## YbThSi2O7 (C2)
HSE06 results
theoretical band gap: 1.8 eV

## FePd5Au6 (Immm)
r²SCAN results
average net Bader charge per Fe atom: 0.96 e
average net Bader charge per Pd atom: 0.01 e
average net Bader charge per Au atom: -0.16 e

## NbMo4Si (Amm2), +2% uniaxial deformation along [001]
r²SCAN results
lowest optical-branch frequency at the BZ center (negative for an imaginary mode): 101.8 cm-1

## TiTaFeRu (P4mm)
r²SCAN results
modulus of rigidity (G): 97.1 GPa
Young's modulus: 252 GPa
Poisson's ratio: 0.30
density ρ: 11.1 g/cm³
bulk modulus: 210 GPa
universal elastic anisotropy index: 0.15

## Fe2O3 (iron sesquioxide) (Imm2), (110) slab
r²SCAN results
specific surface energy: 0.9 J/m^2
lab value: Fe2O3 (R-3c): mean surface energy 1.357 J/m²

## HfNbSi (P4/nmm)
r²SCAN results
⟨ε2^inter⟩ (800–2500 nm): 34

## orthorhombic KCNS(010) slab, slab thickness = 6.6 Å
r²SCAN results
surface electron affinity (EA): 1.5 eV

## Ge on (111) Si with Pb substitution for either Ge or Si at the interface, 1.95×10¹⁴ atoms/cm²
HSE06 results
segregation energy from bulk Si: -0.09 eV
segregation energy from bulk Ge: -0.12 eV
partitioning energy (bulk Ge minus bulk Si): 0.04 eV
change in band offsets (germanium relative to silicon): -0.03 eV

## CaRh3GaGe (P-6m2)
r²SCAN results
bulk resistivity × MFP, c direction: 5.258 10⁻¹⁶ Ω m²

## Zr3Fe4Ge2 (P-62m)
r²SCAN results
magnetic moment: 0.0 Bohr magnetons per atom

## NiRhP (P-62m)
r²SCAN results
K0: 228 GPa

## Y14ScMg (Amm2)
r²SCAN results
maximum sphere-projected spin moment: 0.61 μB

## cubic cuprous nitride, Sc dopant on a Cu site, substitution level 1/24
vdW-DF-cx results
remark: doubtful: the moment doesn't fit the electron count, so bands are partly filled on this k-mesh
M_tot per cell: 0.695 μB
largest on-site spin moment: 0.227 μB

## CuMnAs(001) [P4/nmm] on Ga2AsP(100) [P-4m2] [zincblende (110)]
r2SCAN+rVV10 with HSE06 band edges results
remark: this method failed a lab check: a barrier's change between two metals on one substrate
electron barrier height: 1.15 eV
hole barrier height: 0.61 eV

## Mn2CN (P-6m2)
r²SCAN results
maximum local magnetic moment: 2.39 μB
magnetization: 0.00 T
abs(P(EF)): 0.00 %
min(E_non-FM) − EFM: -163 meV per magnetic atom

## SrIn2O4(001) [Pnma]/SrSe(100) [Fm-3m]
r2SCAN+rVV10 with HSE06 band edges results
hole barrier from SrIn2O4 into SrSe: -1.63 eV
electron barrier from SrSe into SrIn2O4: -1.08 eV

## CuAgIn (Pnma)
r²SCAN results
L* value: 88
a* (CIELAB colour): -1
CIELAB yellow-blue coordinate b*: 0.00
chroma C*: 1

## fluorite-type nickel disilicide
SevenNet-0 (machine-learned potential) results
modulus of rigidity (Hill average): 22.49 GPa
VRH-averaged elastic modulus E: 64.24 GPa
c11: 167.4 GPa
c12: 139.5 GPa
c44: 30.95 GPa
ν (Hill average): 0.428

## LaHTe (P-6m2)
r²SCAN results
H NQCC (absolute value): 0.023 MHz
highest nuclear quadrupole resonance frequency of hydrogen: 0.017 MHz
electric field gradient (EFG) Vzz at tellurium nuclei: 6.73 ×10²¹ V/m²
EFG asymmetry parameter η at the Te site: 0.00

## MnPd2In (I4/mmm)
MACE-MPA-0 (machine-learned potential) results
remark: doubtful: it relaxed to a cell whose proportions differ from the given one's by over 8%; without LO-TO splitting
maximum zone-center phonon frequency (no LO-TO splitting): 178 cm-1

## NiMnO2F2 (P2/c), temp. 300 K
r2SCAN+U results
phonon frequency at which cumulative κ_lat reaches 50% of the total: 98 cm-1
phonon frequency at which cumulative κ_lat reaches 90% of the total: 240 cm-1

## ordered In0.5Al0.5P (P-4m2), Au dopant on an In site
the study of a defect in HSE06 (with r2SCAN's lattice and size correction) results
EC − ED (HSE06): 2.01 eV
EA − E_VBM of the defect (HSE06): 0.65 eV
HSE06 depth of the defect's deepest level from the nearer band edge: 1.01 eV

## Mn2Rh3Pt4 (C2/m)
r²SCAN results
⟨V_Bader⟩(Mn): 9.7 Å³
⟨V_Bader⟩(Rh): 14.5 Å³
⟨V_Bader⟩(Pt): 16.9 Å³

## BeGeN2 (I-42d)
r²SCAN results
mh (∥ ab): 0.81 m₀
hole effective mass along [001]: 0.94 m₀

## V2MoRe (F-43m)
GGA-PBEsol results
lowest optical-branch frequency at the BZ center (negative for an imaginary mode): 211.0 cm-1

## Cd3SnSe4 (I-42m), -1% uniaxial strain along [100]
LDA results
E_strain: 0.130 meV/atom
σ_uniaxial (tensile > 0): -0.141 GPa

## CePt2In (P63/mmc)
r²SCAN results
Ce-site μ_spin magnitude (incl. SOC): 0.73 μB
net spin magnetisation including spin-orbit coupling: 0.79 μB per formula unit

## PdNiIn2 (Fm-3m)
BEEF-vdW results
volume per atom: 17 Å³/atom

## GdAg7ZnSn3Te4Se8 (P1)
r2SCAN+rVV10 results
volume per atom: 29 Å³/atom

## LaNiGe (I41md)
GGA-PBEsol results
c33: 152.8 GPa
c44: 27.22 GPa
ν (Hill average): 0.352
speed of sound (longitudinal, polycrystalline): 4.380 km s⁻¹
polycrystalline transverse sound velocity: 2.095 km s⁻¹
elastic Debye temperature θD: 256.6 K

## S (sulphur) (Cmcm)
HLE17 results
strong-absorption onset (α = 10 μm⁻¹): 1.993 eV
reflectance at 589 nm: 32.48 %
RI at 589 nm: 3.495
extinction coefficient at 589 nm: 0.707
RI at 193 nm: 1.549
extinction coefficient at 193 nm: 0.173
lab value: S (Fddd): refractive index 2.038 (native sulphur)

## NaNCO (Cm)
LDA+U results
remark: doubtful
harmonic mean of the directional hole effective masses: 2.518 m₀